Calculated properties

[DFT-HSE06] YGaO3 [C2/c], (110) surface, ending in O over Y, from the bulk band edges: surface ionisation energy = 7.40 eV
[DFT-r2SCAN] ordered Cu4Te0.5S2.5 [F-43m]: Vzz at the Te nucleus = 0.00 ×10²¹ V/m²